Calculated properties

CoSiSe [P21/c]
functional: r²SCAN
heat of formation: -0.24 eV per atom

LiIS3 [P63]
functional: GGA-PBEsol
remark: doubtful
heat of formation: -0.26 eV per atom

SnSrN2 [I-42d]
functional: r²SCAN
heat of formation: -0.49 eV per atom

La2AcIn [Cmcm]
functional: r2SCAN+rVV10
heat of formation: -0.35 eV per atom

Al2NaOF5 [P4/mmm]
functional: r²SCAN
heat of formation: -3.50 eV per atom

HBO2 [P212121]
functional: r²SCAN
heat of formation: -1.98 eV per atom
measured: HBO2 (phase not stated): formation enthalpy -794.25 kJ/mol (298.15 K)

Zr2Ge2SbTe [P4/nmm]
functional: r²SCAN
heat of formation: -0.77 eV per atom

tetragonal PdO [P42/mmc]
functional: r²SCAN
heat of formation: -0.59 eV per atom
measured: formation enthalpy -121 kJ/mol (298 K, approximate, typical of more recent work)

Hg3TeI2 [P1]
functional: rev-vdW-DF2
heat of formation: -0.14 eV per atom

AlY5Ge2 [Cmcm]
functional: r²SCAN
heat of formation: -0.74 eV per atom

PdCa3Sr [P4/mmm]
functional: GGA-PBEsol
heat of formation: -0.25 eV per atom

AcPaO4 [R-3m]
functional: r2SCAN+rVV10
heat of formation: -3.92 eV per atom

GaCu2Sr2 [R-3m]
functional: r²SCAN
heat of formation: -0.23 eV per atom

Ru2NbAl [P4/mmm]
functional: DFT-LDA
heat of formation: -0.56 eV per atom

Rh3Ag [Pm-3m]
functional: GGA-PBEsol
heat of formation: 0.30 eV per atom

Bi2AuLa [P4/nmm]
functional: r²SCAN
heat of formation: -0.72 eV per atom

NbZrS3Te [P3m1]
functional: SCAN
remark: doubtful: it includes the strain energy of another functional's geometry
heat of formation: -1.12 eV per atom

Nb2BaCsSe6 [P-6m2]
functional: r2SCAN+rVV10
heat of formation: -1.36 eV per atom

TbScS3 [Pnma]
functional: r²SCAN
heat of formation: -2.31 eV per atom

AlTi [P-6m2]
functional: r²SCAN
heat of formation: -0.28 eV per atom
measured: AlTi (L10 (γ), P4/mmm): formation enthalpy -0.39 eV/atom (298 K)

half-Heusler PtScSb
functional: GGA-PBEsol
heat of formation: -1.19 eV per atom

Ba2ZnP2 [Ibam]
functional: r2SCAN+rVV10
heat of formation: -1.11 eV per atom

hexagonal MoP
functional: r²SCAN
heat of formation: -0.71 eV per atom

Ta3NbC4 [Pm-3m]
functional: r²SCAN
heat of formation: -0.73 eV per atom

LiCaCd2 [Fm-3m]
functional: GGA-PBEsol
heat of formation: -0.24 eV per atom

CdBr2 [Pnnm]
functional: r²SCAN
heat of formation: -1.02 eV per atom
measured: CdBr2 (R-3m): formation enthalpy -75.8 kcal/mol (298 K)

Ni2LaP2 [I4/mmm]
functional: GGA-PBEsol
heat of formation: -1.08 eV per atom

Cu2RuNi [I4/mmm]
functional: GGA-PBEsol
heat of formation: 0.29 eV per atom

WHfCN [P3m1]
functional: PET-OMAD-S (machine-learned potential)
heat of formation: -0.73 eV per atom

SnFeSr2O6 [R-3]
functional: r2SCAN+U
heat of formation: -2.35 eV per atom

BaI2 [I41/amd]
functional: GGA-PBE
heat of formation: -1.79 eV per atom
measured: BaI2 (PbCl2 type, Pnma): formation enthalpy -605 kJ/mol

BeCoNb4 [P4/mbm]
functional: r²SCAN
heat of formation: -0.09 eV per atom